Simulation summary

| Crystal | Space group | System | Theory | Formation energy with respect to competing phases (LDA) [meV per atom] |
|---|---|---|---|---|
| VTa$_{2}$C$_{2}$ | R$\bar{3}$m | compare: mixture | LDA against the same mixture | 68 |